Ag6 Ba1 Mg4 Sr1 (P6/mmm) | PET-OMat-S (machine-learned potential) | unit cell volume 287.9 Å³ | number of formula units Z 1 | volume per atom 23.99 Å³
Au1 Co3 O6 (C2/m) | r²SCAN+U | unit cell volume (Z = 2) 213.2 Å³ | volume per atom 10.66 Å³
Al1 Se1 (Pnnm) | DFT (r2SCAN) | unit cell volume (Z = 4) 213.4 Å³
Bi1 Ge1 Sb1 Te4 (I4̄m2) | PET-OMat-S (machine-learned potential) | unit cell volume (14 atoms) 464.4 Å³
Cs4 Cu6 Te5 (P31m) | DFT (PBE) | unit cell volume 618.6 Å³ | number of formula units Z 1
Br2 H4 O2 Pb1 (C2/m) | SG4 | unit cell volume (Z = 2) 377.8 Å³ | volume per atom 20.99 Å³
α-quartz SiO₂ | non-SCC DFTB (tight binding) | unit cell volume 110.6 Å³ | number of atoms in the cell 9 | volume per atom 12.29 Å³
CsKScBiSe4 (P2/m) | DFT (LDA) | unit cell volume (Z = 1) 224.5 Å³ | volume per atom 28.06 Å³
F2 H4 K3 Rb3 (C2) | SevenNet-0 (machine-learned potential) | unit cell volume (24 atoms) 568.6 Å³
Ag1 I1 (Fm3̄m) | GFN1-xTB (tight binding) | unit cell volume 231.4 Å³ | number of formula units Z 4
Al2 Cu8 Ga1 (P1̄) | DFT (PBEsol) (remark: doubtful: it relaxed to a cell whose proportions differ from the given one's by over 8%) | unit cell volume 133.0 Å³ | number of formula units Z 1 | volume per atom 12.09 Å³
Ba2LaPaAs4 (P2/m) | r²SCAN+rVV10 | unit cell volume (Z = 1) 249.4 Å³
F6 Rb2 Sn1 (P3̄) | DFT (LDA) | unit cell volume (Z = 1) 138.9 Å³ | volume per atom 15.43 Å³
Al2 In1 P2 Sb1 (P3m1) | DFT (PBE) | unit cell volume 153.4 Å³ | number of atoms in the cell 6 | volume per atom 25.57 Å³
Co6 Nb2 Ta5 (R3̄m) | DFT (PBEsol) | unit cell volume (hexagonal axes, Z = 3) 540.3 Å³
N3 Ta1 V2 (P6̄m2) | PET-MAD-S 1.6 (machine-learned potential) | unit cell volume 56.12 Å³ | number of atoms in the cell 6
CoSbS (Pca21) | SCAN0 | unit cell volume 197.3 Å³ | number of atoms in the cell 12
Ba3 Ge1 O2 Sn1 Sr3 (R3̄m) | DFT (r2SCAN) | unit cell volume (hexagonal axes) 875.8 Å³ | number of formula units Z 3 | volume per atom 29.19 Å³
Mo2 N1 Ta1 (C2/m) | r²SCAN+rVV10 | unit cell volume (Z = 2) 107.4 Å³
In1 Na1 P2 Rb2 (Ibam) | hybrid DFT (HSE06) | unit cell volume (24 atoms) 703.4 Å³
C₁₅H₁₃ClN₂O₃ (P1̄) | r²SCAN+rVV10 | unit cell volume 654.8 Å³ | number of atoms in the cell 68 | volume per atom 9.630 Å³
hcp Sc (P63/mmc) | PET-OMAD-S (machine-learned potential) | unit cell volume 47.26 Å³ | number of atoms in the cell 2 | volume per atom 23.63 Å³
YFeIn (C2/m) | DFT (PBEsol) | unit cell volume (12 atoms) 244.2 Å³
Cs1 Dy1 I6 Sn1 (P312) | r²SCAN+rVV10 | unit cell volume 443.0 Å³ | number of formula units Z 1